DFT results

Q: What does r²SCAN give for a neutral Cu vacancy defect (Vac$_{Cu}$) (next to 3 Ag and 9 Cu) in Ag$_{5}$Cu$_{4}$ (P-3m1) (supercell of 36 atoms, under copper-rich conditions)?
A: The defect formation energy is 0.84 eV.

Q: What does r²SCAN give for a Mg–vacancy defect pair (Mg$_{Ti}$–Vac$_{O}$) in anatase (TiO$_{2}$) (remark: Mg_Ti–v_O(+2) is lower with its parts further apart; the host may rearrange around Mg_Ti–v_O(+2))?
A: The metastable transition level above valence band (+2/+1) is 0.22 eV.

Q: What does r²SCAN give for IrPdZn$_{5}$ (P4/mmm)?
A: The plasma frequency is 6.87 eV, the rms Fermi velocity is 9.27 ×10⁵ m/s, the resistivity times mean free path is 10.3 ×10⁻¹⁶ Ω m², the lowest plasma frequency is 6.22 eV, the highest plasma frequency is 7.17 eV and the resistivity times mean free path along best axis is 9.39 ×10⁻¹⁶ Ω m².

Q: What does r²SCAN give for MgAgSe$_{2}$O$_{6}$ (C2/m)?
A: The volume is 14.7 Å³/atom.

Task: estimate the r²SCAN+rVV10 result for W$_{2}$RuCo$_{2}$Si$_{4}$ (P3m1).
Answer: calculated band gap 0.24 eV

Q: What does r²SCAN give for celsian (BaAl$_{2}$Si$_{2}$O$_{8}$) (temperature: 600 K)?
A: The median free path (heat carriers) is 1.8 nm, the median speed (heat carriers) is 2.2 km/s and the median lifetime (heat carriers) is 1.2 ps.

Q: What does r²SCAN+rVV10 give for C$_{10}$H$_{14}$F$_{3}$NO$_{3}$S (P2$_{1}$)?
A: The hole mass (along b) is 1.8 m_e and the hole mass (at 4° from the normal to the ab plane) is 22 m_e.

Q: What does LDA give for Fe$_{6}$CoNi (P4/mmm)?
A: The net moment is 2.07 μB/atom.

Q: What does r²SCAN+rVV10 give for ZrBr$_{2}$Cl$_{2}$ (P2/c)?
A: The nearest neighbours (Zr–Cl) is 2.33 Å and the nearest neighbours (Zr–Br) is 2.65 Å.

Task: estimate the HSE result for Mg$_{14}$TiVO$_{16}$ (Pmmm).
Answer: sizes of the largest moments within atomic spheres (V) 2.19 μB and sizes of the largest moments within atomic spheres (Ti) 1.28 μB

Task: estimate the r²SCAN with HSE06 band edges result for antisite Sc on the vanadium sublattice (Sc$_{V}$) in scheelite-type ScVO$_{4}$ (I4$_{1}$/a) (growth conditions most conducive to defect formation) (remark: further charges may be stable).
Answer: formation energy with Fermi level in mid gap 2.22 eV

Q: What does r²SCAN give for NiIr$_{2}$Cu (P4mm)?
A: The interband ε2 (0.5 eV) is 136, the interband ε2 (0.75 eV) is 98, the interband ε2 (1 eV) is 108, the interband ε2 (1.25 eV) is 75, the interband ε2 (1.5 eV) is 50 and the interband ε2 (2 eV) is 32.